Simulation summary

| crystal | symmetry | method | volume of the conventional unit cell (28 atoms) [Å³] | volume per atom [Å³] |
|---|---|---|---|---|
| Pr2Tm3Ru2 | C2/c, #15 | r2SCAN meta-GGA | 729.4 | 26.05 |